[r²SCAN] In3Au2Sr3 (Cmcm, No. 63): abs. cross section per particle volume (small sphere in water, 400–700 nm) = 25 μm²/μm³, abs. cross section per particle volume (small sphere in water, 700–1350 nm) = 7.3 μm²/μm³